At the r²SCAN+rVV10 level, rhombohedral K1 Pt2 Se3 [R-3m] (at a temperature of 600 K) shows a lattice thermal conductivity of 1.7 W/(m K), an isotopically pure lattice thermal conductivity of 1.7 W/(m K), a lattice thermal conductivity in 100 nm grains of 1.2 W/(m K), a lattice thermal diffusivity of 1.0 mm²/s, an isochoric heat capacity of 1.64 MJ/(m³ K) and a heat capacity weighted anharmonic linewidth percent of frequency of 2.7.

At the r²SCAN level, orthorhombic Co3 Cu4 Hf2 [Fmmm] shows a mean Bader basin volume (Hf) of 13.2 Å³, a mean Bader basin volume (Co) of 12.4 Å³ and a mean Bader basin volume (Cu) of 13.7 Å³.

At the MACE-MPA-0 (machine-learned potential) level, Mn2Ni3 [I4/mmm] (remark: not the ground state; doubtful: it relaxed to a cell whose proportions differ from the given one's by over 8%) shows a lowest optical phonon at the zone centre (negative if imaginary) of 147.7 cm⁻¹.

According to a learned potential, amorphous Al–Y–Si–Ta–O (15.8 at.% Al, 13.6 at.% Y, 5.3 at.% Si, 3 at.% Ta and 62.3 at.% O) has a density of 4.274 g/cm³, a number density of 77.382 atoms/nm³ and a mean coordination of the cations of 5.269.

At the MPB, on r²SCAN with the gap of HSE06 level, LiCu3Re6Te3Se6S2 [R-3c] shows a least pitch of two waveguides at 1310 nm of 918 nm.

According to r²SCAN+rVV10 with HSE06 band edges, 1L-YOI/1L-ZrS3 (remark: this method failed a lab check: barrier for holes) has a hole barrier from the lower sheet into the upper of 0.219 eV.

At the HSE06 + spin-orbit coupling level, positive charge carriers (holes) in monoclinic S4 Sn3 [C2/m] shows a Seebeck coefficient at 900 K (doping 1e+18 per cm³) of 263 μV/K, a Seebeck coefficient at 900 K (doping 1e+19 per cm³) of 423 μV/K, a Seebeck coefficient at 900 K (doping 1e+20 per cm³) of 250 μV/K and a Seebeck coefficient at 900 K (doping 1e+21 per cm³) of 119 μV/K.

According to r²SCAN, orthorhombic Cu1 P1 Pt1 Se2 [Cmc21] has an elastic constant (C44) of 23.4 GPa, an elastic constant (C55) of 47.4 GPa and an elastic constant (C66) of 47.5 GPa.

According to r²SCAN+U, orthorhombic Bi2 Fe1 O8 Sb1 [Cmmm] has a plasma frequency of 2.23 eV, a rms Fermi velocity of 3.39 ×10⁵ m/s, a resistivity times mean free path of 35.9 ×10⁻¹⁶ Ω m², a lowest plasma frequency of 1.53 eV, a highest plasma frequency of 2.96 eV and a resistivity times mean free path along best axis of 21.8 ×10⁻¹⁶ Ω m².

According to r²SCAN, monoclinic Pt1 Si3 Y1 [P2/m] has a states at Fermi level with spin-orbit coupling of 0.21 per eV per atom and a cohesive energy with spin-orbit coupling of 5.45 eV/atom.

According to GGA-PBEsol, Ga2AlP2Sb [I-4m2] (at 1.5 GPa) has a calculated band gap of 0.5 eV.

According to r²SCAN, tetragonal Ge1 La2 Pt4 Sn3 [P-4m2] has an electrons per atom (filled shells, Ge 4p) of 2.8 and a band centre from the Fermi level (filled shells, Ge 4p) of -3.51 eV.

At the r²SCAN+rVV10 level, trigonal O6 Pt1 Te1 Zn1 [P-31c] shows a density of 8.01 g/cm³, an energy above competing phases of 12 meV/atom and a cohesive energy of 4.15 eV/atom.

At the r²SCAN+rVV10 level, P42/mnm TiO2(100) on Fm-3m CrN(100) shows a work of separation of 1.62 J/m², a shortest distance across of 1.93 Å and an interface dipole of 1.53 eV.

At the HSE level, Rb3LiSe2 [Ibam] shows a calculated least direct gap of 2.75 eV and a calculated band gap with spin-orbit coupling of 2.61 eV.

At the r²SCAN level, a neutral chromium monovacancy in W5Si3-type Cr5Si3 (4b position, fractional coordinates (0, 0.5, 0.25), chromium-rich conditions) shows a unrelaxed formation energy of 1.57 eV and a change of net moment of 1.9 μB.

According to HSE, the phosphorus-aluminum pair (P_Te–Al_Zn) in cubic zinc telluride (ZnTe) [F-43m] has a binding energy (positive if they attract) (Al_Zn(+1) + P_Te(-1) → Al_Zn–P_Te(0)) of 0.61 eV.

At the r²SCAN level, orthorhombic Al1 Au2 Pr1 [Pnma] shows a volume of 21 Å³/atom.

According to r²SCAN, Sr2Au3ZnAl4 [P-4m2] has an elastic constant (C11) of 129 GPa, an elastic constant (C12) of 37.2 GPa, an elastic constant (C13) of 63.9 GPa, an elastic constant (C33) of 117 GPa, an elastic constant (C44) of 29.2 GPa and an elastic constant (C66) of 26.0 GPa.

At the HSE06 + spin-orbit coupling level, positive charge carriers (holes) in monoclinic O9 Rh1 V3 [C2/c] shows a Seebeck coefficient at 900 K (doping 1e+18 per cm³) of 770 μV/K, a Seebeck coefficient at 900 K (doping 1e+19 per cm³) of 571 μV/K, a Seebeck coefficient at 900 K (doping 1e+20 per cm³) of 372 μV/K and a Seebeck coefficient at 900 K (doping 1e+21 per cm³) of 168 μV/K.

According to r²SCAN+rVV10, monoclinic Be1 Br3 Tl1 [C2/m] has a field gradient Vzz (Tl) of 5.20 ×10²¹ V/m², a field gradient's asymmetry (Tl) of 0.80, a field gradient Vzz (Be) of -0.198 ×10²¹ V/m², a field gradient's asymmetry (Be) of 0.82, a quadrupole coupling size (Be) of 0.254 MHz and a highest NQR line (Be) of 0.140 MHz.

According to HSE, the vacancy-sodium pair (V_O–Na_Mg) in rock-salt magnesium oxide has a net spin moment (charge +1) of 0 μB, a net spin moment (charge 0) of 1 μB and a net spin moment (charge -1) of 0 μB.

At the r²SCAN level, tetragonal Au1 La1 Pd1 Si2 [I-4m2] shows a unscreened plasma energy of free electrons of 5.27 eV, a least unscreened plasma energy over polarisations of 4.85 eV, a lowest plasmon of 14.64 eV, a sunlight absorbed by an opaque piece of 45 %, a daylight through a 10 nm film of 31 % and a width of hyperbolic range of 0.00 eV.

According to r²SCAN, Y3MgRh8 [R3m] has a volume of 17 Å³/atom.